GeP [P$\bar{3}$m1]
functional: r2SCAN+rVV10
energy above hull: 78 meV/atom
cohesive energy: 3.75 eV/atom
states at Fermi level: 0.18 per eV per atom
unenhanced Sommerfeld coefficient: 0.84 mJ/(mol K²)
density: 4.39 g/cm³
measured: GeP (tetragonal high-pressure phase (distorted NaCl), quenched, I4mm): density 4.9 g/cm³ (X-ray density)

Au$_4$LaPd [F$\bar{4}$3m]
functional: r2SCAN
energy above hull: 82 meV/atom
cohesive energy: 4.16 eV/atom
states at Fermi level: 0.59 per eV per atom
unenhanced Sommerfeld coefficient: 8.34 mJ/(mol K²)
density: 14.32 g/cm³
formation energy with spin-orbit coupling: -0.562 eV/atom

Nb5VSb2 [P-4m2]
functional: r2SCAN
energy above hull: 31 meV/atom
cohesive energy: 5.56 eV/atom
states at Fermi level: 0.37 per eV per atom
unenhanced Sommerfeld coefficient: 6.96 mJ/(mol K²)
density: 8.82 g/cm³
formation energy with spin-orbit coupling: -0.318 eV/atom

Au$_3$Cu [P4/mmm]
functional: r2SCAN
energy above hull: 1 meV/atom
cohesive energy: 3.57 eV/atom
states at Fermi level: 0.28 per eV per atom
unenhanced Sommerfeld coefficient: 2.64 mJ/(mol K²)
density: 16.93 g/cm³
formation energy with spin-orbit coupling: -0.038 eV/atom
measured: Au3Cu (phase not stated): formation enthalpy -16.1 kJ/mol (298 K)

Au6In2Si [R-3m]
functional: r2SCAN
energy above hull: 50 meV/atom
cohesive energy: 3.42 eV/atom
states at Fermi level: 0.31 per eV per atom
unenhanced Sommerfeld coefficient: 6.57 mJ/(mol K²)
density: 13.69 g/cm³
formation energy with spin-orbit coupling: -0.089 eV/atom

FeNi$_5$ [Amm2]
functional: r2SCAN
energy above hull: 63 meV/atom
cohesive energy: 4.68 eV/atom
states at Fermi level: 1.05 per eV per atom
unenhanced Sommerfeld coefficient: 14.94 mJ/(mol K²)
density: 9.01 g/cm³

AsNiSm [P$\bar{6}$m2]
functional: r2SCAN
energy above hull: 45 meV/atom
states at Fermi level: 0.55 per eV per atom
unenhanced Sommerfeld coefficient: 3.93 mJ/(mol K²)
density: 8.26 g/cm³

La2MnIr4P3 [P-4m2]
functional: r2SCAN
energy above hull: 60 meV/atom
cohesive energy: 6.00 eV/atom
states at Fermi level: 0.47 per eV per atom
unenhanced Sommerfeld coefficient: 11.0 mJ/(mol K²)
density: 11.56 g/cm³
formation energy with spin-orbit coupling: -1.009 eV/atom

Cu$_2$SeSnTe$_3$Zn [Cm]
functional: r2SCAN+rVV10
energy above hull: 42 meV/atom
cohesive energy: 3.24 eV/atom
states at Fermi level: 0.02 per eV per atom
unenhanced Sommerfeld coefficient: 0.40 mJ/(mol K²)
density: 5.99 g/cm³
formation energy with spin-orbit coupling: -0.286 eV/atom

BaF$_{11}$Nb$_2$ [Ibam]
functional: r2SCAN
energy above hull: 51 meV/atom
cohesive energy: 5.28 eV/atom
states at Fermi level: 0.09 per eV per atom
unenhanced Sommerfeld coefficient: 2.9 mJ/(mol K²)
density: 3.74 g/cm³

AgPt$_2$Zn [R$\bar{3}$m]
functional: r2SCAN
energy above hull: 57 meV/atom
cohesive energy: 4.23 eV/atom
states at Fermi level: 0.43 per eV per atom
unenhanced Sommerfeld coefficient: 4.04 mJ/(mol K²)
density: 15.31 g/cm³
formation energy with spin-orbit coupling: -0.275 eV/atom

Mo$_3$Ti$_2$V [Cmmm]
functional: r2SCAN
energy above hull: 83 meV/atom
cohesive energy: 5.20 eV/atom
states at Fermi level: 1.45 per eV per atom
unenhanced Sommerfeld coefficient: 20.58 mJ/(mol K²)
density: 7.90 g/cm³

AuPd$_2$Sr$_8$ [C2/m]
functional: r2SCAN
energy above hull: 31 meV/atom
cohesive energy: 2.75 eV/atom
states at Fermi level: 0.64 per eV per atom
unenhanced Sommerfeld coefficient: 16.6 mJ/(mol K²)
density: 4.02 g/cm³
formation energy with spin-orbit coupling: -0.390 eV/atom

Au$_3$Ba$_4$Br [Cmmm]
functional: r2SCAN
energy above hull: 14 meV/atom
cohesive energy: 3.53 eV/atom
states at Fermi level: 0.31 per eV per atom
unenhanced Sommerfeld coefficient: 5.84 mJ/(mol K²)
density: 6.70 g/cm³
formation energy with spin-orbit coupling: -1.056 eV/atom

AgCoTi$_2$ [P4/mmm]
functional: r2SCAN
energy above hull: 117 meV/atom
cohesive energy: 4.35 eV/atom
states at Fermi level: 0.81 per eV per atom
unenhanced Sommerfeld coefficient: 7.60 mJ/(mol K²)
density: 7.16 g/cm³

Ba$_2$Cu$_2$IrO$_6$ [R$\bar{3}$m]
functional: r2SCAN
energy above hull: 68 meV/atom
cohesive energy: 4.87 eV/atom
states at Fermi level: 0.27 per eV per atom
unenhanced Sommerfeld coefficient: 7.0 mJ/(mol K²)
density: 7.34 g/cm³
formation energy with spin-orbit coupling: -1.609 eV/atom